First-principles data

crystal & symmetry & method & mean atomic volume [Å3/atom] \\
\hline
Cu2CdGeS3Se & Cm & SevenNet-0 (machine-learned potential) & 21.1 \\